First-principles data

We ran r2SCAN+rVV10 on FeTaTe3 (P21/m) (at 600 K) and found that its lattice thermal conductivity within one 100 nm grain (a) is 0.52 W/(m K), its lattice thermal conductivity within one 100 nm grain (b) is 2.9 W/(m K) and its lattice thermal conductivity within one 100 nm grain (c) is 1.6 W/(m K).
We ran r2SCAN+rVV10 on Ga2TeSe2 (I41md) (at 600 K) and found that its lattice thermal conductivity within one 100 nm grain (a) is 0.96 W/(m K), its lattice thermal conductivity within one 100 nm grain (b) is 0.96 W/(m K) and its lattice thermal conductivity within one 100 nm grain (c) is 0.82 W/(m K).
When CdP2O6 (C2/c) (at 300 K) is calculated with DFT-r2SCAN, the lattice thermal conductivity within one 100 nm grain (a) is 0.78 W/(m K) and the lattice thermal conductivity within one 100 nm grain (c) is 0.83 W/(m K).
We ran DFT-r2SCAN on Y3ONS2 (C2/m) (at 300 K) and found that its lattice thermal conductivity within one 100 nm grain (a) is 3.8 W/(m K), its lattice thermal conductivity within one 100 nm grain (b) is 7.4 W/(m K) and its lattice thermal conductivity within one 100 nm grain (c) is 3.0 W/(m K).
When CuVO3F (P-1, triclinic) (temp. 300 K) is calculated with DFT-r2SCAN, the lattice thermal conductivity within one 100 nm grain (a) is 5.3 W/(m K), the lattice thermal conductivity within one 100 nm grain (b) is 3.8 W/(m K) and the lattice thermal conductivity within one 100 nm grain (c) is 5.5 W/(m K).
When ordered Na0.5Li1.5Si3 (Pnma, orthorhombic) (temp. 600 K) is calculated with DFT-r2SCAN, the lattice thermal conductivity within one 100 nm grain (a) is 1.2 W/(m K), the lattice thermal conductivity within one 100 nm grain (b) is 1.9 W/(m K) and the lattice thermal conductivity within one 100 nm grain (c) is 1.3 W/(m K).
We ran r2SCAN+rVV10 on gamma′-GaSe (temp. 600 K) and found that its lattice thermal conductivity within one 100 nm grain (a) is 6.1 W/(m K), its lattice thermal conductivity within one 100 nm grain (b) is 6.1 W/(m K) and its lattice thermal conductivity within one 100 nm grain (c) is 0.50 W/(m K).
We ran DFT-r2SCAN on KAgCO3 (Ibca) (at 300 K) and found that its lattice thermal conductivity within one 100 nm grain (a) is 1.3 W/(m K), its lattice thermal conductivity within one 100 nm grain (b) is 1.3 W/(m K) and its lattice thermal conductivity within one 100 nm grain (c) is 1.1 W/(m K).
We ran r2SCAN+U on Mn2VSbO6 (P2_1/c, monoclinic) (temp. 300 K) and found that its lattice thermal conductivity within one 100 nm grain (a) is 3.6 W/(m K), its lattice thermal conductivity within one 100 nm grain (b) is 3.7 W/(m K) and its lattice thermal conductivity within one 100 nm grain (c) is 3.2 W/(m K).
We ran r2SCAN+rVV10 on Bi2MgSe4 (R-3m, rhombohedral) (temp. 300 K) and found that its lattice thermal conductivity within one 100 nm grain (a) is 2.0 W/(m K), its lattice thermal conductivity within one 100 nm grain (b) is 2.0 W/(m K) and its lattice thermal conductivity within one 100 nm grain (c) is 0.39 W/(m K).
When BeCdSn2P4 (I-4) (at 300 K) is calculated with DFT-r2SCAN, the lattice thermal conductivity within one 100 nm grain (a) is 6.0 W/(m K), the lattice thermal conductivity within one 100 nm grain (b) is 6.0 W/(m K) and the lattice thermal conductivity within one 100 nm grain (c) is 4.6 W/(m K).
We ran DFT-r2SCAN on ordered Mg0.75Cd0.125Zn0.125O (P4/mmm, tetragonal) (temp. 300 K) and found that its lattice thermal conductivity within one 100 nm grain (a) is 6.4 W/(m K), its lattice thermal conductivity within one 100 nm grain (b) is 6.4 W/(m K) and its lattice thermal conductivity within one 100 nm grain (c) is 5.5 W/(m K).
When InVO4 (Pnc2, orthorhombic) (temp. 300 K) is calculated with DFT-r2SCAN, the lattice thermal conductivity within one 100 nm grain (a) is 5.5 W/(m K), the lattice thermal conductivity within one 100 nm grain (b) is 3.9 W/(m K) and the lattice thermal conductivity within one 100 nm grain (c) is 2.6 W/(m K).
When Li3RuO4 (P2/c, monoclinic) (temp. 300 K) is calculated with DFT-r2SCAN, the lattice thermal conductivity within one 100 nm grain (a) is 2.7 W/(m K), the lattice thermal conductivity within one 100 nm grain (b) is 2.6 W/(m K) and the lattice thermal conductivity within one 100 nm grain (c) is 3.3 W/(m K).
When Ba3PtS2 (Immm) (at 300 K) is calculated with r2SCAN+rVV10, the lattice thermal conductivity within one 100 nm grain (a) is 2.3 W/(m K), the lattice thermal conductivity within one 100 nm grain (b) is 2.8 W/(m K) and the lattice thermal conductivity within one 100 nm grain (c) is 1.8 W/(m K).
We ran r2SCAN+rVV10 on CuGaI4 (I-4, tetragonal) (temp. 300 K) and found that its lattice thermal conductivity within one 100 nm grain (a) is 0.57 W/(m K), its lattice thermal conductivity within one 100 nm grain (b) is 0.57 W/(m K) and its lattice thermal conductivity within one 100 nm grain (c) is 0.93 W/(m K).
We ran r2SCAN+rVV10 on RbIn3S5 (P2/m, monoclinic) (temp. 300 K) and found that its lattice thermal conductivity within one 100 nm grain (a) is 0.45 W/(m K), its lattice thermal conductivity within one 100 nm grain (b) is 1.5 W/(m K) and its lattice thermal conductivity within one 100 nm grain (c) is 0.43 W/(m K).
When ZnGeN2 (P2_1/c, monoclinic) (temp. 300 K) is calculated with DFT-r2SCAN, the lattice thermal conductivity within one 100 nm grain (a) is 9.7 W/(m K), the lattice thermal conductivity within one 100 nm grain (b) is 11 W/(m K) and the lattice thermal conductivity within one 100 nm grain (c) is 13 W/(m K).
When LiYF4 (I4_1/a, tetragonal) (temp. 300 K) is calculated with DFT-r2SCAN, the lattice thermal conductivity within one 100 nm grain (a) is 3.6 W/(m K), the lattice thermal conductivity within one 100 nm grain (b) is 3.6 W/(m K) and the lattice thermal conductivity within one 100 nm grain (c) is 4.9 W/(m K).
We ran r2SCAN+rVV10 on Ba2ScInS5 (Cmc21) (at 300 K) and found that its lattice thermal conductivity within one 100 nm grain (a) is 2.5 W/(m K), its lattice thermal conductivity within one 100 nm grain (b) is 0.88 W/(m K) and its lattice thermal conductivity within one 100 nm grain (c) is 1.2 W/(m K).
We ran r2SCAN+U on La2CoGeO6 (P2_1/c, monoclinic) (temp. 600 K) and found that its lattice thermal conductivity within one 100 nm grain (a) is 2.2 W/(m K), its lattice thermal conductivity within one 100 nm grain (b) is 1.9 W/(m K) and its lattice thermal conductivity within one 100 nm grain (c) is 2.0 W/(m K).
When NaBa3RuO6 (R-3c, rhombohedral) (temp. 600 K) is calculated with DFT-r2SCAN, the lattice thermal conductivity within one 100 nm grain (a) is 1.6 W/(m K), the lattice thermal conductivity within one 100 nm grain (b) is 1.6 W/(m K) and the lattice thermal conductivity within one 100 nm grain (c) is 1.8 W/(m K).
When BaLu2O4 (Cmcm, orthorhombic) (temp. 600 K) is calculated with DFT-r2SCAN, the lattice thermal conductivity within one 100 nm grain (a) is 4.1 W/(m K), the lattice thermal conductivity within one 100 nm grain (b) is 2.4 W/(m K) and the lattice thermal conductivity within one 100 nm grain (c) is 2.3 W/(m K).
We ran r2SCAN+U on Ni2HfSnO6 (R3, rhombohedral) (temp. 300 K) and found that its lattice thermal conductivity within one 100 nm grain (a) is 6.2 W/(m K), its lattice thermal conductivity within one 100 nm grain (b) is 6.2 W/(m K) and its lattice thermal conductivity within one 100 nm grain (c) is 6.6 W/(m K).
We ran DFT-r2SCAN on RhAsS (Pca2_1, orthorhombic) (temp. 600 K) and found that its lattice thermal conductivity within one 100 nm grain (a) is 8.1 W/(m K), its lattice thermal conductivity within one 100 nm grain (b) is 7.1 W/(m K) and its lattice thermal conductivity within one 100 nm grain (c) is 9.1 W/(m K).
When ordered CuAlTe1.5S0.5 (C2, monoclinic) (temp. 300 K) is calculated with r2SCAN+rVV10, the lattice thermal conductivity within one 100 nm grain (a) is 3.1 W/(m K), the lattice thermal conductivity within one 100 nm grain (b) is 3.2 W/(m K) and the lattice thermal conductivity within one 100 nm grain (c) is 3.2 W/(m K).
When SmZrF7 (P2_1, monoclinic) (temp. 300 K) is calculated with DFT-r2SCAN, the lattice thermal conductivity within one 100 nm grain (a) is 0.97 W/(m K), the lattice thermal conductivity within one 100 nm grain (b) is 1.1 W/(m K) and the lattice thermal conductivity within one 100 nm grain (c) is 0.87 W/(m K).
When Lu4Zr3O12 (P1) (at 300 K) is calculated with DFT-r2SCAN, the lattice thermal conductivity within one 100 nm grain (a) is 2.2 W/(m K), the lattice thermal conductivity within one 100 nm grain (b) is 2.1 W/(m K) and the lattice thermal conductivity within one 100 nm grain (c) is 2.0 W/(m K).
When BaCaSnSb2 (Cmc2_1, orthorhombic) (temp. 300 K) is calculated with r2SCAN+rVV10, the lattice thermal conductivity within one 100 nm grain (a) is 0.72 W/(m K), the lattice thermal conductivity within one 100 nm grain (b) is 0.46 W/(m K) and the lattice thermal conductivity within one 100 nm grain (c) is 0.60 W/(m K).
We ran DFT-r2SCAN on Sr2Al2SiO7 (P2_1, monoclinic) (temp. 600 K) and found that its lattice thermal conductivity within one 100 nm grain (a) is 1.4 W/(m K), its lattice thermal conductivity within one 100 nm grain (b) is 2.3 W/(m K) and its lattice thermal conductivity within one 100 nm grain (c) is 2.1 W/(m K).
When CaY2Se4 (Imma, orthorhombic) (temp. 300 K) is calculated with r2SCAN+rVV10, the lattice thermal conductivity within one 100 nm grain (a) is 3.6 W/(m K), the lattice thermal conductivity within one 100 nm grain (b) is 2.4 W/(m K) and the lattice thermal conductivity within one 100 nm grain (c) is 2.8 W/(m K).
When FeGaF6 (R-3, rhombohedral) (temp. 300 K) is calculated with r2SCAN+U, the lattice thermal conductivity within one 100 nm grain (a) is 5.9 W/(m K), the lattice thermal conductivity within one 100 nm grain (b) is 5.9 W/(m K) and the lattice thermal conductivity within one 100 nm grain (c) is 8.0 W/(m K).